[HSE06] In₂AlAsSe₃ in No. 8: computed VBM–CBM gap = 1.37 eV
[PBEsol] Fe₃Co₄(001) surface in No. 139, 9.8 Å film: work function φ = 4.17 eV